DFT results

[r2SCAN+rVV10] NaSbSe2 (P6_3/mmc): net magnetization = 0.00 Bohr magnetons per atom